Rb3KAu2Sb2 (Pm) by r2SCAN+rVV10 shifted to the HSE06 gap → refractive index for 589 nm light polarised at an angle of 34° to the a-axis 2.75, nb(589 nm) 3.65, refractive index at 52° from [001] at a wavelength of 589 nm 3.80
C17H16ClNO2 (P-1) by r2SCAN+rVV10 shifted to the HSE06 gap → refractive index at 23° from [001] at a wavelength of 589 nm 1.70, index of refraction at 589 nm along a principal axis tilted 37° from b 1.80, refractive index for 589 nm light polarised at an angle of 32° to the a-axis 1.97
C10H12ClCuNO4 (P-1, triclinic) by r2SCAN+rVV10 shifted to the HSE06 gap → index of refraction at 589 nm along a principal axis tilted 41° from b 1.58, refractive index at 38° from [001] at a wavelength of 589 nm 1.71, refractive index for 589 nm light polarised at an angle of 12° to the a-axis 1.72
Cd2B2O5 (P-1, triclinic) by r2SCAN shifted to the HSE06 gap → refractive index for 589 nm light polarised at an angle of 33° to the a-axis 1.72, index of refraction at 589 nm along a principal axis tilted 27° from b 1.79, refractive index at 26° from [001] at a wavelength of 589 nm 1.81